Calculated properties

[DFT-r2SCAN] Co₃RhAl₄ (P4/mmm, tetragonal): Co 3d partial density of states at the Fermi level per eV per Co atom = 0.35, Rh 4d partial density of states at the Fermi level per eV per Rh atom = 0.15, Al 3p partial density of states at the Fermi level per eV per Al atom = 0.10
[r²SCAN+rVV10] NbS₂F₂ (P-1, triclinic): in-plane effective electron mass m*_e,∥ = 2.2 m0, density of states effective mass for electrons = 5.5 m0, N_C (300 K) = 3.3e+20 cm^-3, energy distance from the lowest conduction band to the next = 0.49 eV, hole mass = 7.1 m0, in-plane hole effective mass = 12 m0
[DFT-r2SCAN] BaPd₂P₄ (I4/mmm, tetragonal): K_0 = 96 GPa
[DFT-r2SCAN] BaZn₂Ga (Amm2, orthorhombic): number of 5p electrons per barium atom in filled states = 6.0, normalized first moment of the occupied Ba 5p projected density of states about E_F = -14.00 eV, number of 3d electrons per zinc atom in filled states = 10, normalized first moment of the occupied Zn 3d projected density of states about E_F = -7.44 eV, number of 4s electrons per gallium atom in filled states = 1.5, normalized first moment of the occupied Ga 4s projected density of states about E_F = -6.06 eV
[DFT-HSE06] K₂BaMo₂O₈ (R-3m, rhombohedral): calculated smallest direct gap = 6.13 eV, calculated band gap with SOC = 5.98 eV
[DFT-PBEsol] Sc₂Hf₂O₇ (Fd-3m, cubic) (remark: doubtful): hole effective mass (harmonic mean over directions) = 0.779 m0
[DFT-r2SCAN] SrHfTiIr₂ (I-4m2, tetragonal): ε_2 at 0.5 eV excluding the intraband (Drude) term = 54, ε_2 at 0.75 eV excluding the intraband (Drude) term = 30, ε_2 at 1 eV excluding the intraband (Drude) term = 19, ε_2 at 1.25 eV excluding the intraband (Drude) term = 17, ε_2 at 1.5 eV excluding the intraband (Drude) term = 14, ε_2 at 2 eV excluding the intraband (Drude) term = 17
[DFT-r2SCAN] La4Sc (R-3m): mean atoms-in-molecules (AIM) charge on La = 0.01 e, mean atoms-in-molecules (AIM) charge on Sc = -0.05 e
[DFT-r2SCAN] SrRuO4Cl (P-1): distance between the nearest ruthenium and oxygen atoms = 1.70 Å, distance between the nearest strontium and oxygen atoms = 2.60 Å, distance between the nearest strontium and chlorine atoms = 2.93 Å
[DD-RSH-CAM] beta-Ga₂O₃, W atom occupying a Ga lattice site (W_Ga), atomic position 4i: 0.34, 0, 0.19: (3+/2+) defect level above the top of the valence band = 2.44 eV, (3+/2+) defect level below the bottom of the conduction band = 3.29 eV, (2+/+) defect level above the top of the valence band = 3.57 eV, (2+/+) defect level below the bottom of the conduction band = 2.16 eV, (+/0) defect level above the top of the valence band = 4.69 eV, donor ionization energy (+/0) = 1.04 eV
[r²SCAN with HSE06 band edges] ScAl3N4 (Cm), Mg on Sc's site: PL band width W(300 K) for electron capture by the 0 state = 0.50 eV
[DFT-HSE06] HfGeO4 (I41/amd): calculated smallest direct gap = 6.26 eV, calculated band gap with SOC = 6.26 eV, calculated lowest direct bandgap including spin-orbit interaction = 6.26 eV
[r²SCAN+rVV10 with HSE06 band edges] film of MgCl₂(0001) (P-3m1) on ThS₂(100) (Pnma), fit 2: valence-band edge of MgCl₂ above that of ThS₂ = -2.05 eV, conduction-band edge of MgCl₂ above that of ThS₂ = 3.31 eV
[DD-r²SCANH with spin-orbit coupling] Sc₂Ge₃O₉ (P6₃/mcm, hexagonal): excess of the smallest direct bandgap over the fundamental bandgap at the DD-r2SCANH level = 0.14 eV
[r²SCAN with HSE06 band edges] Na₂Cu₂ZrS₄ (C2/m, monoclinic), Cu vacancy (V_Cu), in the growth environment that most promotes this defect (remark: further charges may be stable): formation energy ΔE_f with the Fermi level at the center of the bandgap = 0.56 eV
[r²SCAN+U+rVV10 shifted to the HSE06 gap] C4H12N2O6V2 (P21/c): RI at 589 nm (5° from the c axis) = 1.78, n_b(589 nm) = 1.83, refractive index at 589 nm nearly normal to the bc plane = 1.90
[DFT-HSE06] Fr₂Li₂HfTe₄ (C222, orthorhombic): calculated smallest direct gap = 2.74 eV, calculated band gap with SOC = 2.52 eV, calculated lowest direct bandgap including spin-orbit interaction = 2.70 eV
[r²SCAN+rVV10] glassy SiNH (atomic ratio Si:N:H = 60:21:19, 2.172 g/cc) (remark: a learned potential made the glass): tensile modulus = 100.015 GPa, mean coordination number ⟨r⟩ = 3.708, average bond length = 2.103 Å, formation energy relative to the pure elements = -0.224 eV per atom, pressure = -0.967 GPa
[DFT-r2SCAN] smithsonite (ZnCO3) (R-3c): Fröhlich α (electrons) = 2.91, electron polaron binding energy = 171 meV, polaron-renormalized electron effective mass = 1.3 m0, Fröhlich polaron coupling constant for holes = 5.16, hole polaron stabilization energy = 315 meV, average energy of the polar longitudinal-optic modes = 57 meV
[r²SCAN+rVV10] single-layer PtTe₂ supported on Re(0001): ideal work of separation (unrelaxed) = 1.713 J/m², monolayer–substrate separation = 2.55 Å, contact work function = 5.121 eV, sheet-induced vacuum level shift = -0.486 eV
[DFT-r2SCAN] MnPtZnGa (I-4m2, tetragonal): mean atoms-in-molecules (AIM) charge on Mn = 0.73 e, mean atoms-in-molecules (AIM) charge on Pt = -1.32 e, mean atoms-in-molecules (AIM) charge on Zn = 0.30 e, mean atoms-in-molecules (AIM) charge on Ga = 0.28 e
[DFT-r2SCAN] FeCo₆Zn (P-6m2, hexagonal): wavelength of the reflectance dip = 620 nm, reflectivity at the dip = 62 %
[DFT-r2SCAN] AmOCl (P4/nmm): mean atoms-in-molecules (AIM) charge on Am = 2.06 e, mean atoms-in-molecules (AIM) charge on O = -1.29 e, mean atoms-in-molecules (AIM) charge on Cl = -0.77 e
[DFT-r2SCAN] Ba₂CuInS₄ (P2₁/m, monoclinic): average volume per atom = 26.1 Å^3/atom
[DFT-r2SCAN] Rh2Ir3 (I4/mmm): electric field gradient V_zz at Rh = -0.54 ×10²¹ V/m², EFG asymmetry (Rh) = 0.00
[DFT-r2SCAN] CrPa₈S₁₇ (C2/m, monoclinic): formation energy from the elements = -1.86 eV per atom
[r²SCAN+rVV10] K₂ScNpTe₄ (P2/m, monoclinic): effective mass of holes in the b direction = 0.23 m0, hole effective mass m_h* at 4° to the [101] axis = 7.5 m0
[DFT-r2SCAN] AgMnSnS₄ (Imma, orthorhombic): elastic stiffness constant C44 = 35.2 GPa, elastic stiffness constant C55 = 31.1 GPa, elastic stiffness constant C66 = 13.5 GPa
[DFT-PBEsol] SrCaPb4Sn2Te8 (I4/mmm): m_e* = 0.13 m0
[DFT-r2SCAN] Pd2Si (Pnma): ε_2 at 0.5 eV excluding the intraband (Drude) term = 28, ε_2 at 0.75 eV excluding the intraband (Drude) term = 20, ε_2 at 1 eV excluding the intraband (Drude) term = 20, ε_2 at 1.25 eV excluding the intraband (Drude) term = 23, ε_2 at 1.5 eV excluding the intraband (Drude) term = 23, ε_2 at 2 eV excluding the intraband (Drude) term = 23
[DFT-r2SCAN] Ag₆SiF₁₂(10-11) slab (R-3, rhombohedral), terminated by F over Ag, F and Ag: electron work function = 6.24 eV
[DD-RSH-CAM] Mg₂SeTe (Cm, monoclinic), ordered, space group Cm: calculated energy gap = 3.29 eV